Calculated properties

Within r2SCAN+rVV10, Cd2AlAsS2 (Imm2) is found to have a formation enthalpy of -0.8 eV/atom.
Within r2SCAN+rVV10, zirconium silicon telluride (P4/nmm) is found to have a formation enthalpy of -0.9 eV/atom.
Y3Ga11 (Immm) was studied in DFT (r2SCAN), where its formation enthalpy equals -0.5 eV/atom.
Within DFT (PBEsol), WPt3 (P-3m1) is found to have a formation enthalpy of -0.2 eV/atom.